Calculated properties

Lu2O2S (lutetium oxysulphide) (P-3m1, no. 164) / TM / unit-cell volume (5 atoms) 76.80 Å³
Ba4Hf3TiO12 (Amm2, no. 38) / r2SCAN meta-GGA / volume of the unit cell 570.0 Å³ / number of formula units Z 2
C7H3OClF2 (P-1, no. 2) / r²SCAN+rVV10 / conventional cell volume 320.3 Å³ / number of atoms in the cell 28
InSe2 (P-3m1, no. 164) / HSE06 hybrid DFT / unit cell volume 71.83 Å³ / number of atoms in the cell 3
BiGaCl6 (R-3, no. 148) / PET-OMat-S+D3(BJ) (machine-learned potential) / conventional cell volume (hexagonal axes) 591.9 Å³ / number of formula units Z 3
MnCoNiGe (F-43m, no. 216) / DFT (PBE) / unit cell volume (16 atoms) 193.6 Å³
CaCdIn6 (Fm-3m) / r2SCAN meta-GGA / volume of the unit cell 816.6 Å³ / number of atoms in the cell 32
Ca3NiC6 (P63/m, no. 176) / r2SCAN meta-GGA / unit cell volume (Z = 2) 339.0 Å³ / volume per atom 16.95 Å³
Ta3NbNi4Si4 (Pm, no. 6) / SevenNet-l3i5 (machine-learned potential) / unit-cell volume (12 atoms) 162.8 Å³ / volume per atom 13.56 Å³
YPb3 (Pm-3m, no. 221) / LAK / cell volume 124.6 Å³ / number of formula units Z 1
Bi2STeF2 (P3m1) / PET-MAD-S 1.6+D3(BJ) (machine-learned potential) / unit cell volume 145.3 Å³ / number of atoms in the cell 6
Mg3Zr12Ti (P4/mmm) / r2SCAN meta-GGA / volume of the conventional unit cell (Z = 1) 357.8 Å³
SnSe2 (stannic selenide) (R-3m, no. 166) / vdW-DF3-opt2 / unit cell volume (hexagonal axes) 240.9 Å³ / number of formula units Z 3 / volume per atom 26.76 Å³
Mn2Fe2Co (R-3m) / vdW-DF3-opt1 / unit cell volume (hexagonal axes, 15 atoms) 151.7 Å³
Fe2AlB2 (Cmmm, no. 65) / CHGNet 0.3.0 (machine-learned potential) / unit cell volume 91.16 Å³ / number of formula units Z 2
In2GaAlSe6 (R3, no. 146) / MACE-MPA-0 (machine-learned potential) / unit cell volume (hexagonal axes) 717.6 Å³ / number of formula units Z 3